tetragonal Ti4MoGa3 (I4/mmm) | r2SCAN meta-GGA | hull distance 43 meV/atom | E_coh 4.57 eV/atom | electronic DOS g(E_F) 0.58 per eV per atom | band-structure Sommerfeld coefficient γ_band 10.96 mJ/(mol K²) | volumetric mass density 6.63 g cm⁻³
cubic Pt4InBi12 (Im-3) | r2SCAN+rVV10 | hull distance 65 meV/atom | E_coh 3.55 eV/atom | electronic DOS g(E_F) 0.44 per eV per atom | band-structure Sommerfeld coefficient γ_band 17.5 mJ/(mol K²) | volumetric mass density 11.7 g cm⁻³ | SOC-corrected formation energy -0.080 eV/atom
Zr3PtGa3 (C2/m) | r2SCAN meta-GGA | hull distance 42 meV/atom | E_coh 5.30 eV/atom | electronic DOS g(E_F) 0.47 per eV per atom | band-structure Sommerfeld coefficient γ_band 7.84 mJ/(mol K²) | volumetric mass density 8.65 g cm⁻³ | SOC-corrected formation energy -0.835 eV/atom
cubic Eu2Ir2O7 (Fd-3m) | r2SCAN meta-GGA | hull distance 0.0 meV/atom | E_coh 5.50 eV/atom | electronic DOS g(E_F) 1.07 per eV per atom | band-structure Sommerfeld coefficient γ_band 27.7 mJ/(mol K²) | volumetric mass density 9.75 g cm⁻³ | SOC-corrected formation energy -2.038 eV/atom
monoclinic BaRh2Si2 (P21/c) | r2SCAN meta-GGA | hull distance 0.0 meV/atom | E_coh 5.41 eV/atom | electronic DOS g(E_F) 0.32 per eV per atom | band-structure Sommerfeld coefficient γ_band 3.80 mJ/(mol K²) | volumetric mass density 6.49 g cm⁻³
RhPd2Sn2 (Cmc21) | r2SCAN meta-GGA | hull distance 45 meV/atom | E_coh 4.50 eV/atom | electronic DOS g(E_F) 0.42 per eV per atom | band-structure Sommerfeld coefficient γ_band 5.00 mJ/(mol K²) | volumetric mass density 10.68 g cm⁻³ | SOC-corrected formation energy -0.461 eV/atom
ScMgPd2 (Fm-3m) | r2SCAN meta-GGA | hull distance 0.0 meV/atom | E_coh 4.32 eV/atom | electronic DOS g(E_F) 0.57 per eV per atom | band-structure Sommerfeld coefficient γ_band 5.36 mJ/(mol K²) | volumetric mass density 6.95 g cm⁻³
tetragonal Mg5PtAu4 (P4/mmm) | r2SCAN meta-GGA | hull distance 6 meV/atom | E_coh 3.46 eV/atom | electronic DOS g(E_F) 0.27 per eV per atom | band-structure Sommerfeld coefficient γ_band 6.4 mJ/(mol K²) | volumetric mass density 10.74 g cm⁻³ | SOC-corrected formation energy -0.664 eV/atom
monoclinic Fe2Rh4Ir3 (C2/m) | r2SCAN meta-GGA | hull distance 20 meV/atom | E_coh 5.93 eV/atom | electronic DOS g(E_F) 0.81 per eV per atom | band-structure Sommerfeld coefficient γ_band 17.19 mJ/(mol K²) | volumetric mass density 14.92 g cm⁻³ | SOC-corrected formation energy -0.106 eV/atom
tetragonal YZnGa3 (I4mm) | r2SCAN meta-GGA | hull distance 43 meV/atom | E_coh 3.28 eV/atom | electronic DOS g(E_F) 0.16 per eV per atom | band-structure Sommerfeld coefficient γ_band 1.95 mJ/(mol K²) | volumetric mass density 6.54 g cm⁻³
Y2RhAgGa4 (Amm2) | r2SCAN meta-GGA | hull distance 45 meV/atom | E_coh 4.17 eV/atom | electronic DOS g(E_F) 0.40 per eV per atom | band-structure Sommerfeld coefficient γ_band 7.52 mJ/(mol K²) | volumetric mass density 7.46 g cm⁻³
tetragonal Ba2Cu3O4I2 (I4/mmm) | r2SCAN meta-GGA | hull distance 36 meV/atom | E_coh 4.21 eV/atom | electronic DOS g(E_F) 0.14 per eV per atom | band-structure Sommerfeld coefficient γ_band 3.6 mJ/(mol K²) | volumetric mass density 5.23 g cm⁻³ | SOC-corrected formation energy -1.510 eV/atom
Ti2MoRh9 (P4/mmm) | r2SCAN meta-GGA | hull distance 0.0 meV/atom | E_coh 5.87 eV/atom | electronic DOS g(E_F) 0.55 per eV per atom | band-structure Sommerfeld coefficient γ_band 15.5 mJ/(mol K²) | volumetric mass density 11.07 g cm⁻³
trigonal BiPt2O6 (P-31m) | r2SCAN meta-GGA | hull distance 42 meV/atom | E_coh 4.20 eV/atom | electronic DOS g(E_F) 0.23 per eV per atom | band-structure Sommerfeld coefficient γ_band 4.86 mJ/(mol K²) | volumetric mass density 10.13 g cm⁻³ | SOC-corrected formation energy -0.762 eV/atom
orthorhombic Y2MgAl2 (Cmmm) | r2SCAN meta-GGA | hull distance 19 meV/atom | E_coh 3.82 eV/atom | electronic DOS g(E_F) 0.70 per eV per atom | band-structure Sommerfeld coefficient γ_band 8.25 mJ/(mol K²) | volumetric mass density 3.54 g cm⁻³
Au6Zn3Ga (P21/m) | r2SCAN meta-GGA | hull distance 43 meV/atom | E_coh 2.93 eV/atom | electronic DOS g(E_F) 0.26 per eV per atom | band-structure Sommerfeld coefficient γ_band 6.1 mJ/(mol K²) | volumetric mass density 14.42 g cm⁻³ | SOC-corrected formation energy -0.159 eV/atom
monoclinic CaYSc2S4 (P2/m) | r2SCAN meta-GGA | hull distance 37 meV/atom | E_coh 5.47 eV/atom | electronic DOS g(E_F) 0.47 per eV per atom | band-structure Sommerfeld coefficient γ_band 8.80 mJ/(mol K²) | volumetric mass density 3.67 g cm⁻³
tetragonal ordered ZrSiTe0.5S0.5 (P4mm) | r2SCAN meta-GGA | hull distance 35 meV/atom | E_coh 5.42 eV/atom | electronic DOS g(E_F) 0.12 per eV per atom | band-structure Sommerfeld coefficient γ_band 0.84 mJ/(mol K²) | volumetric mass density 5.53 g cm⁻³ | SOC-corrected formation energy -1.091 eV/atom
hexagonal Zr5GaSi3 (P63/mcm) | r2SCAN meta-GGA | hull distance 108 meV/atom | E_coh 5.83 eV/atom | electronic DOS g(E_F) 0.60 per eV per atom | band-structure Sommerfeld coefficient γ_band 12.78 mJ/(mol K²) | volumetric mass density 6.08 g cm⁻³
orthorhombic YRhIr2B2 (Cmmm) | r2SCAN meta-GGA | hull distance 18 meV/atom | E_coh 6.80 eV/atom | electronic DOS g(E_F) 0.32 per eV per atom | band-structure Sommerfeld coefficient γ_band 4.56 mJ/(mol K²) | volumetric mass density 12.47 g cm⁻³ | SOC-corrected formation energy -0.757 eV/atom
CaV3Sb4 (Fmmm) | r2SCAN meta-GGA | hull distance 56 meV/atom | E_coh 3.71 eV/atom | electronic DOS g(E_F) 0.44 per eV per atom | band-structure Sommerfeld coefficient γ_band 8.24 mJ/(mol K²) | volumetric mass density 6.55 g cm⁻³ | SOC-corrected formation energy -0.423 eV/atom
TaNb2Te6 (Cm) | r2SCAN+rVV10 | hull distance 0.0 meV/atom | E_coh 4.61 eV/atom | electronic DOS g(E_F) 0.36 per eV per atom | band-structure Sommerfeld coefficient γ_band 7.65 mJ/(mol K²) | volumetric mass density 7.83 g cm⁻³ | SOC-corrected formation energy -0.509 eV/atom
tetragonal LiTi2CoIr2Al2 (P-4m2) | r2SCAN meta-GGA | hull distance 6 meV/atom | E_coh 5.48 eV/atom | electronic DOS g(E_F) 0.59 per eV per atom | band-structure Sommerfeld coefficient γ_band 11.12 mJ/(mol K²) | volumetric mass density 9.08 g cm⁻³ | SOC-corrected formation energy -0.835 eV/atom
orthorhombic Ba6Ca5 (Immm) | r2SCAN meta-GGA | hull distance 61 meV/atom | E_coh 2.00 eV/atom | electronic DOS g(E_F) 0.74 per eV per atom | band-structure Sommerfeld coefficient γ_band 19.1 mJ/(mol K²) | volumetric mass density 2.72 g cm⁻³